1. ScAl2N3 in P3m1, on the lattice of GaAl2N3: DFT-HSE06 computed lowest direct bandgap 4.324 eV